La5Zn2Si (space group I4/mcm)
functional: r²SCAN
unit cell volume (Z = 4): 912.6 Å³

MnBr2 (space group P-3m1)
functional: r²SCAN
unit cell volume (3 atoms): 84.24 Å³

In4P2AsSb (space group Cm)
functional: GGA-PBEsol
unit cell volume (16 atoms): 451.1 Å³

Ti2CO (space group R-3m, No. 166)
functional: AM05
unit cell volume (hexagonal axes): 117.6 Å³
number of formula units Z: 3

PdHfO3 (space group R-3)
functional: GGA-PBE
unit cell volume (hexagonal axes): 385.9 Å³
number of atoms in the cell: 30

PbSe (space group Cmcm, No. 63)
functional: GFN1-xTB (tight binding)
remark: doubtful: it relaxed to a cell whose proportions differ from the given one's by over 8%
unit cell volume (8 atoms): 207.9 Å³

zincblende SiGe
functional: PET-MAD-S 1.6 (machine-learned potential)
unit cell volume: 171.3 Å³
number of formula units Z: 4

Mn16AlGe12 (space group Cm, No. 8)
functional: GGA-PBE
unit cell volume (Z = 2): 798.1 Å³

Cs2NbBr2I4 (space group I4/mmm)
functional: SevenNet-0 (machine-learned potential)
unit cell volume (Z = 2): 807.4 Å³
volume per atom: 44.86 Å³

Si4PN3 (space group C2/m)
functional: r²SCAN
unit cell volume: 453.1 Å³
number of formula units Z: 4
volume per atom: 14.16 Å³

chalcostibite CuSbS2 (space group Pnma)
functional: r²SCAN+rVV10
unit cell volume: 328.6 Å³
number of formula units Z: 4

beta-InCl (space group Cmcm, No. 63)
functional: GGA-PBE
unit cell volume (Z = 4): 271.8 Å³
volume per atom: 33.97 Å³